First-principles data

According to r2SCAN+rVV10, AgAu$_2$F$_8$ [P-1, no. 2] has a mean Bader charge (Ag) of 1.31 e, a mean Bader charge (Au) of 1.59 e and a mean Bader charge (F) of -0.56 e.
According to r2SCAN meta-GGA, Cu$_2$NiSiSe$_4$ [Fmm2, no. 42] has a mean Bader charge (Cu) of 0.44 e, a mean Bader charge (Ni) of 0.62 e, a mean Bader charge (Si) of 2.06 e and a mean Bader charge (Se) of -0.89 e.
At the r2SCAN+U level, ZnCr$_2$TiO$_6$ [R3, no. 146] shows a mean Bader charge (Zn) of 1.38 e, a mean Bader charge (Cr) of 1.88 e, a mean Bader charge (Ti) of 2.35 e and a mean Bader charge (O) of -1.25 e.
At the r2SCAN+rVV10 level, Co$_2$MnNb$_4$Se$_{12}$ [C2/m, no. 12] shows a mean Bader charge (Co) of 0.26 e, a mean Bader charge (Mn) of 0.87 e, a mean Bader charge (Nb) of 1.58 e and a mean Bader charge (Se) of -0.64 e.
According to r2SCAN meta-GGA, Heusler Ru2HfSn [Fm-3m] has a mean Bader charge (Ru) of -1.02 e, a mean Bader charge (Hf) of 1.64 e and a mean Bader charge (Sn) of 0.39 e.
At the r2SCAN meta-GGA level, NbFeCoAl [F-43m] shows a mean Bader charge (Nb) of 0.94 e, a mean Bader charge (Fe) of -1.19 e, a mean Bader charge (Co) of -1.24 e and a mean Bader charge (Al) of 1.49 e.
At the r2SCAN+U+rVV10 level, Na2AgNiBr6 [P1] shows a mean Bader charge (Na) of 0.87 e, a mean Bader charge (Ag) of 0.66 e, a mean Bader charge (Ni) of 1.01 e and a mean Bader charge (Br) of -0.57 e.
At the r2SCAN+rVV10 level, RbMg4Bi2As [P4/mmm] shows a mean Bader charge (Rb) of 0.78 e, a mean Bader charge (Mg) of 1.53 e, a mean Bader charge (Bi) of -2.17 e and a mean Bader charge (As) of -2.57 e.
According to r2SCAN+rVV10, C$_4$H$_4$B$_2$N$_{20}$ [P-1, no. 2] has a mean Bader charge (C) of 0.57 e, a mean Bader charge (H) of 0.19 e, a mean Bader charge (B) of 2.31 e and a mean Bader charge (N) of -0.38 e.
According to r2SCAN meta-GGA, YScZn$_4$ [Immm, no. 71] has a mean Bader charge (Y) of 1.61 e, a mean Bader charge (Sc) of 1.54 e and a mean Bader charge (Zn) of -0.79 e.
At the r2SCAN+U level, Ba$_2$V$_5$O$_9$ [P4/mmm, no. 123] shows a mean Bader charge (Ba) of 1.58 e, a mean Bader charge (V) of 1.67 e and a mean Bader charge (O) of -1.28 e.
At the r2SCAN meta-GGA level, CaPt$_4$B [P6/mmm, no. 191] shows a mean Bader charge (Ca) of 1.48 e, a mean Bader charge (Pt) of -0.46 e and a mean Bader charge (B) of 0.37 e.
According to r2SCAN meta-GGA, Y2RuRh [P4/mmm] has a mean Bader charge (Y) of 1.55 e, a mean Bader charge (Ru) of -1.59 e and a mean Bader charge (Rh) of -1.52 e.
At the r2SCAN meta-GGA level, FeNiSb$_6$ [C2/m, no. 12] shows a mean Bader charge (Fe) of -0.11 e, a mean Bader charge (Ni) of -0.28 e and a mean Bader charge (Sb) of 0.06 e.
According to r2SCAN+rVV10, C$_6$H$_{18}$Si$_2$Te [C2/c, no. 15] has a mean Bader charge (Si) of 2.63 e, a mean Bader charge (C) of -0.81 e, a mean Bader charge (H) of 0.03 e and a mean Bader charge (Te) of -0.94 e.
According to r2SCAN+rVV10, P$_4$O$_6$Se [P2$_1$/c, no. 14] has a mean Bader charge (P) of 2.42 e, a mean Bader charge (O) of -1.57 e and a mean Bader charge (Se) of -0.27 e.
According to r2SCAN meta-GGA, BaInOsO$_6$ [P312, no. 149] has a mean Bader charge (Ba) of 1.71 e, a mean Bader charge (In) of 1.98 e, a mean Bader charge (Os) of 2.77 e and a mean Bader charge (O) of -1.08 e.
According to r2SCAN meta-GGA, Ca$_3$Au$_4$Ga$_4$ [Immm, no. 71] has a mean Bader charge (Ca) of 1.44 e, a mean Bader charge (Au) of -1.07 e and a mean Bader charge (Ga) of -0.01 e.
At the r2SCAN meta-GGA level, Ca$_5$Rh$_2$Sn [I4/mcm, no. 140] shows a mean Bader charge (Ca) of 1.28 e, a mean Bader charge (Rh) of -1.96 e and a mean Bader charge (Sn) of -2.48 e.
According to r2SCAN meta-GGA, Nb$_5$P$_4$ [I4/m, no. 87] has a mean Bader charge (Nb) of 1.01 e and a mean Bader charge (P) of -1.27 e.
At the r2SCAN meta-GGA level, Ca2Pd4AgGa3 [P-4m2] shows a mean Bader charge (Ca) of 1.44 e, a mean Bader charge (Pd) of -0.81 e, a mean Bader charge (Ag) of -0.23 e and a mean Bader charge (Ga) of 0.20 e.
At the r2SCAN meta-GGA level, Co$_3$NiGa$_4$ [P4/mmm, no. 123] shows a mean Bader charge (Co) of -0.32 e, a mean Bader charge (Ni) of -0.35 e and a mean Bader charge (Ga) of 0.33 e.
At the r2SCAN+U level, Cu$_3$B$_6$O$_{12}$·H$_2$O [Fdd2, no. 43] shows a mean Bader charge (Cu) of 1.28 e, a mean Bader charge (H) of 0.61 e, a mean Bader charge (B) of 2.44 e and a mean Bader charge (O) of -1.51 e.
At the r2SCAN meta-GGA level, Y$_3$PbC [Pm-3m, no. 221] shows a mean Bader charge (Y) of 1.56 e, a mean Bader charge (Pb) of -2.26 e and a mean Bader charge (C) of -2.42 e.
According to r2SCAN meta-GGA, Sr$_2$AgBiO$_6$ [P2$_1$/c, no. 14] has a mean Bader charge (Ag) of 1.17 e, a mean Bader charge (Sr) of 1.63 e, a mean Bader charge (Bi) of 2.54 e and a mean Bader charge (O) of -1.16 e.
According to r2SCAN meta-GGA, MnPd$_4$Au$_4$ [I4/mmm, no. 139] has a mean Bader charge (Mn) of 1.09 e, a mean Bader charge (Pd) of -0.04 e and a mean Bader charge (Au) of -0.23 e.
At the r2SCAN+rVV10 level, C$_{10}$H$_8$Er$_2$N$_4$O$_{14}$S [C2/c, no. 15] shows a mean Bader charge (Er) of 2.32 e, a mean Bader charge (C) of 1.11 e, a mean Bader charge (O) of -1.32 e, a mean Bader charge (N) of -1.32 e, a mean Bader charge (H) of 0.49 e and a mean Bader charge (S) of 4.06 e.
At the r2SCAN meta-GGA level, K2TiF6 [P63mc] shows a mean Bader charge (K) of 0.91 e, a mean Bader charge (Ti) of 2.52 e and a mean Bader charge (F) of -0.73 e.
According to r2SCAN+U, Ca$_3$W$_2$Si$_3$O$_{12}$ [Ia-3d, no. 230] has a mean Bader charge (Ca) of 1.63 e, a mean Bader charge (W) of 2.07 e, a mean Bader charge (Si) of 3.30 e and a mean Bader charge (O) of -1.58 e.
At the r2SCAN+rVV10 level, Li$_3$YAc$_2$Se$_6$ [C2/m, no. 12] shows a mean Bader charge (Li) of 0.90 e, a mean Bader charge (Y) of 1.97 e, a mean Bader charge (Ac) of 1.98 e and a mean Bader charge (Se) of -1.44 e.
According to r2SCAN meta-GGA, Rh$_5$AgZn$_6$ [Immm, no. 71] has a mean Bader charge (Rh) of -0.51 e, a mean Bader charge (Ag) of -0.13 e and a mean Bader charge (Zn) of 0.45 e.
According to r2SCAN meta-GGA, MgHfZn$_{17}$ [R3m, no. 160] has a mean Bader charge (Mg) of 1.59 e, a mean Bader charge (Hf) of 1.44 e and a mean Bader charge (Zn) of -0.18 e.